Task: estimate the r²SCAN+U result for nickel selenite (NiSeO3) (Pnma).
Answer: net moment per formula unit 0.00 μB

Task: estimate the GGA-PBE result for Mn7 Ni8 Sn1 (R-3m) (remark: another spin order may be lower).
Answer: net moment per formula unit 30.43 μB

Task: estimate the r²SCAN result for Cu4 Li1 Mn7 (Pmm2) (remark: another spin order may be lower).
Answer: net moment per formula unit 18.68 μB

Task: estimate the r²SCAN result for As1 Co1 Rh1 (Pnma).
Answer: net moment per formula unit 0.83 μB

Q: What does WC give for SrPbRu2O6 (I-42m) (remark: another spin order may be lower)?
A: The net moment per formula unit is 3.39 μB.

Task: estimate the r²SCAN result for Cu1 Sc1 Ti1 Zn1 (F-43m).
Answer: net moment per formula unit 1.45 μB

Q: What does r²SCAN+rVV10 give for IrSBr5 (P-1)?
A: The net moment per formula unit is 0.00 μB.

Task: estimate the r²SCAN result for Ti4Cd3 (I4/mmm) (remark: the magnetic order is undecided).
Answer: net moment per formula unit 2.43 μB

Task: estimate the r²SCAN+D3(BJ) result for S4 Sn1 V1 (P2/m) (remark: another spin order may be lower).
Answer: net moment per formula unit 1.01 μB

Task: estimate the optB88-vdW result for La1 Ni1 O4 (P-1) (remark: other calculations of this phase find no net moment).
Answer: net moment per formula unit 1.01 μB

Q: What does HSE give for InGaAs2 (F-43m)?
A: The net moment per formula unit is 0.00 μB.

Q: What does r²SCAN+rVV10 give for palladium sulfide (PdS) (P4/mmm)?
A: The net moment per formula unit is 0.00 μB.

Q: What does r²SCAN give for Rh1 Ti3 Zr2 (R-3m)?
A: The net moment per formula unit is 0.00 μB.

Q: What does PBE+U give for Ba3 Mn1 O6 Pd1 (R-3c) (remark: another spin order may be lower)?
A: The net moment per formula unit is 5.00 μB.

Task: estimate the HSEsol result for Cl2 Hg1 O2 Pb2 (C2/m).
Answer: net moment per formula unit 0.00 μB

Q: What does r²SCAN give for cubic perovskite SrTaO3 (Pm-3m)?
A: The net moment per formula unit is 0.00 μB.